Computed values

At the DFT (r2SCAN) level, NaLiBi$_2$Te$_4$ (R-3m, #166) shows a total magnetic moment per formula unit of 0.00 μB.
According to DFT-PBE, TiCrSe$_2$ (P-3m1, #164) (remark: doubtful; other calculations of this phase find no net moment) has a magnetic moment of 3.94 μB per formula unit.